Calculated properties

Within DFT-PBE, L12 Ag₃Au (Pm-3m) is found to have a cell volume of 71.17 Å³ and a number of formula units Z of 1.

Li₃NdTe₃ (R-3) was studied in r2SCAN+rVV10, where its cell volume V (hexagonal axes, Z = 6) equals 1199 Å³.

Within r2SCAN+rVV10, TaVCo₃Cu (R3m) (remark: doubtful: the cells may be in different spin or electronic states, so their differences needn't come from the stated change) is found to have a cell volume (hexagonal axes, 18 atoms) of 214.2 Å³.

Within PBEsol+D3, Ca₂SCl₂ (P-3m1) is found to have a unit cell volume of 120.9 Å³ and a number of atoms in the cell of 5.

Within DFT-r2SCAN, Ta₅Ni₄P₄ (I4/m) is found to have a cell volume V (26 atoms) of 342.7 Å³.

Within HSE06+D3(BJ), BiSCl (P3m1) is found to have a volume of the conventional unit cell of 80.39 Å³ and a number of atoms in the cell of 3.

Within DFT-r2SCAN, SrMgZnGa₂ (I-4m2) is found to have a unit cell volume of 219.0 Å³ and a number of formula units Z of 2.

HfNbTi₂O₈ (Pmmm) was studied in DFT-PBE, where its volume of the conventional unit cell equals 139.2 Å³ and its number of formula units Z equals 1.

YScMnNiIr (P2/c) was studied in DFT-r2SCAN, where its unit cell volume (Z = 4) equals 365.2 Å³ and its volume per atom equals 18.26 Å³.

ScAlGe (Pnma) was studied in DFT-r2SCAN, where its unit cell volume equals 213.5 Å³ and its number of atoms in the cell equals 12.

Within r2SCAN+rVV10, Ni₂MoS₅ (P2/m) is found to have a unit cell volume of 537.0 Å³ and a number of formula units Z of 4.

Within MACE-MPA-0 (machine-learned potential), Y₂LuAlN (P4/mmm) is found to have a volume of the conventional unit cell of 106.4 Å³ and a number of formula units Z of 1.